DFT results

Mg3SnSi2O8 (C2/m) by r2SCAN => reflectance at 589 nm 10.86 %, refractive index at 589 nm 1.983, extinction coefficient at 589 nm 0.000, refractive index at 193 nm 1.789, extinction coefficient at 193 nm 0.383
V5Ir (Cmmm), at 8 GPa by r2SCAN => reflectance at 589 nm 62.90 %, refractive index at 193 nm 1.070
In (I4/mmm), +3% uniaxial strain along [001] by AM05 => reflectance at 589 nm 88.42 %, refractive index at 589 nm 1.117, extinction coefficient at 589 nm 5.841, refractive index at 193 nm 0.124, extinction coefficient at 193 nm 1.740 [expt.: unstrained In (I4/mmm): refractive index = 1.39 (at 700 nm)]
PbSi2C3 (P3m1), P substituting for Si (site 1 of 4), 1 in 12 by PBEsol => reflectance at 589 nm 27.82 %, refractive index at 589 nm 3.205, extinction coefficient at 589 nm 0.285, refractive index at 193 nm 2.493, extinction coefficient at 193 nm 2.782